Within r2SCAN, Cd2Zn2SeTe3 (Cm) is found to have a unit cell volume (16 atoms) of 482.2 Å³ and a volume per atom of 30.14 Å³.